V3NbC2N2 in Pmm2 by PET-OMat-S (machine-learned potential) (remark: without LO-TO splitting) -> highest zone-center phonon 636 cm-1